DFT results

At the SevenNet-l3i5 (machine-learned potential) level, layered Cs3Sb2I9 shows a unit cell volume (Z = 1) of 705.9 Å³.
According to r2SCAN, Cu4ZnO3 (R-3m) has a unit cell volume (hexagonal axes, Z = 24) of 2444 Å³ and a volume per atom of 12.73 Å³.